Calculated properties

orthorhombic VCrCoIr (space group Pmmm) | r²SCAN | ε″ (interband, 3 eV) 27 | ε″ (interband, 5 eV) 8.1
tetragonal TaPd₄ (space group I4/m) | MACE-MPA-0 (machine-learned potential) | Hill shear modulus 68.47 GPa | E_VRH 183.5 GPa | single-crystal elastic constant C11 254.7 GPa | single-crystal elastic constant C12 131.2 GPa | single-crystal elastic constant C13 176.0 GPa | single-crystal elastic constant C33 252.6 GPa